Calculated properties

[r²SCAN+rVV10] monoclinic Cd4SbP3 (space group Pc, #7): decomposition energy (negative if stable) = 34 meV/atom
[r²SCAN] orthorhombic Co7Ge (space group Cmcm, #63): decomposition energy (negative if stable) = 62 meV/atom, DOS at the Fermi level = 0.75 per eV per atom